DFT results

Hg3MgTe4 (P-43m, No. 215) | DFT-LDA | cell volume (8 atoms): 266.8 Å³
NbNi2Ta (P4/mmm, No. 123) | DFT (PBEsol) | unit cell volume (4 atoms): 55.25 Å³
Bi4Hg3Na2Pb (P4/mmm, No. 123) | DFT (PBEsol) | unit cell volume (Z = 1): 275.8 Å³
AlGaHfZn (Pmmm, No. 47) | r2SCAN meta-GGA | unit cell volume (Z = 1): 64.76 Å³